r²SCAN predicts that ScNi₃B₂ (space group Imma) has a cell volume V of 243.6 Å³ and a number of formula units Z of 4.

LDA gives Na₂AgAuSe₂ (space group P6̄m2) a unit cell volume (Z = 1) of 127.5 Å³.